First-principles data

When glassy (Al2O3)0.68(Lu2O3)0.32 is calculated with r2SCAN+rVV10 (remark: a learned potential made the glass), the average Born effective charge of Al is 2.76 e, the average Born effective charge of Lu is 3.54 e and the average Born effective charge of O is -2.00 e.